| formula | space group | case | functional | remark | result |
|---|---|---|---|---|---|
| CsBiO2 | C2/c | free holes | r2SCAN+SOC | - | Seebeck coefficient (1e+18 cm⁻³ doping, 900 K) 794 uV/K; Seebeck coefficient (1e+19 cm⁻³ doping, 900 K) 596 uV/K; Seebeck coefficient (1e+20 cm⁻³ doping, 900 K) 397 uV/K; Seebeck coefficient (1e+21 cm⁻³ doping, 900 K) 197 uV/K |
| BaTaVO6 | P3 | - | r2SCAN | - | optical permittivity ε_opt 4.22; ionic part of the relative permittivity 14.7; refr. index 2.05; optical anisotropy Δn 0.359; normal-incidence reflectivity from ε_∞ 0.119; electronic polarizability 16.5 Å³ per formula unit |
| Pd3Zn | Pmmn | - | r2SCAN | - | mean atoms-in-molecules (AIM) basin volume for Pd 15.7 Å^3; mean atoms-in-molecules (AIM) basin volume for Zn 11.2 Å^3 |
| Ba2ZnSi2S7 | C2/c | - | HSE06 | - | calculated bandgap 3.9 eV |
| Z-phase CrTaN | P4/nmm | - | PBEsol+DMFT at 600 K, paramagnetic | - | DMFT mass enhancement 1/Z 1.18; γ_DMFT per f.u. 2.6 mJ/(mol K²); instantaneous local moment from dynamical mean-field theory 1.87 μB; local magnetic moment at long times in dynamical mean-field theory 0.09 μB; DMFT gap in the paramagnetic phase 0.0 eV |
| Cs2Au2SeS | Amm2 | - | r2SCAN+rVV10 | - | VB1–VB2 splitting 1.17 eV |
| Sn4SSe2Te | R3m | - | HSE06 | doubtful: the cells may differ in a second way, such as a distortion that only some of them made, so their differences needn't come from the stated change | calculated smallest valence-to-conduction band gap at the same k-point 0.355 eV; hole conductivity effective mass (directional harmonic mean) 0.175 m0 |
| BaSrCaBr6 | P-31c | - | r2SCAN+rVV10 | - | mean atoms-in-molecules (AIM) basin volume for Ba 29.1 Å^3; mean atoms-in-molecules (AIM) basin volume for Sr 19.4 Å^3; mean atoms-in-molecules (AIM) basin volume for Ca 13.7 Å^3; mean atoms-in-molecules (AIM) basin volume for Br 44.8 Å^3 |
| LaCo6Ge4 | P-6m2 | - | r2SCAN | - | elastic modulus c11 238 GPa; elastic modulus c12 90.3 GPa; elastic modulus c13 71.8 GPa; elastic modulus c33 163 GPa; elastic modulus c44 90.9 GPa |
| Co5AlO8 | R-3m | T/K = 600 | r2SCAN+U | - | κ_lat (a axis) 22 W m⁻¹ K⁻¹; lattice thermal conductivity κ_l in the b direction 22 W m⁻¹ K⁻¹; κ_L along c 21 W m⁻¹ K⁻¹ |
| Ni2Si(P2O7)2 | C2/c | T/K = 300 | r2SCAN+U | - | cubic anharmonic force as a percentage of the harmonic force at classical thermal displacements 13; four-phonon percentage of the total scattering rate of heat-carrying phonons 15; wave-like tunneling share of κ_L in percent 21 |
| Pnma MoO3 (100) with a Fm-3m BaF2 (111) overlayer | - | - | r2SCAN+rVV10 with HSE06 band edges | - | valence-band offset (film minus the substrate) 0.660 eV; conduction-band offset (film minus the substrate) 6.29 eV |